Simulation summary

Pb3S2Se (P-3m1) | PBEsol | conventional cell volume (Z = 1) 159.5 Å³ | volume per atom 26.58 Å³
thallium uranium fluoride (Tl3UF7) (Cm) | r2SCAN+rVV10 | conventional cell volume 424.8 Å³ | number of atoms in the cell 22
Pb3MgSe4 (R-3m) | PET-MAD-S 1.6 (machine-learned potential) | conventional cell volume (hexagonal axes) 652.9 Å³ | number of formula units Z 3
ruthenium boride (RuB) (Immm) | LDA | conventional cell volume (Z = 4) 79.98 Å³
lanthanum nickel phosphide (LaNi2P2) (I4/mmm) | PBEsol | conventional cell volume (Z = 2) 149.2 Å³
NaTlSe2S (Cm) | PET-OMAD-S (machine-learned potential) (remark: doubtful: it relaxed to a cell whose proportions differ from the given one's by over 8%) | conventional cell volume (10 atoms) 263.7 Å³
intermetallic HfTiAl (P6_3/mmc) | r2SCAN | conventional cell volume (6 atoms) 108.4 Å³ | volume per atom 18.07 Å³
Hf2Ti3C2N3 (I4/mmm) | PET-OMat-S (machine-learned potential) | conventional cell volume 217.8 Å³ | number of formula units Z 2